Crystal  Space group  System  Functional  Remark  Result
CsSb(PO<sub>4</sub>)<sub>2</sub>  P-3  V<sub>O</sub>, site 2d at 1/3 2/3 0.15  r²SCAN with HSE06 band edges  further charges may be stable  number of unpaired electrons (q = +2) 0.00; number of unpaired electrons (q = +1) 1; number of unpaired electrons (q = 0) 0.00
Ba<sub>4</sub>AgAuO<sub>6</sub>  Cmcm  Ba<sub>Au</sub>  r²SCAN with HSE06 band edges  further charges may be stable  number of unpaired electrons (q = 0) 1; number of unpaired electrons (q = -1) 0.00
In2Se2S  I41md  Mg on In's site  r²SCAN+rVV10 with HSE06 band edges  further charges may be stable  number of unpaired electrons (q = 0) 1; number of unpaired electrons (q = -1) 0.00
C40 CrSi<sub>2</sub>  P6<sub>2</sub>22  V<sub>Cr</sub>  r²SCAN with HSE06 band edges  -  number of unpaired electrons (q = -3) 1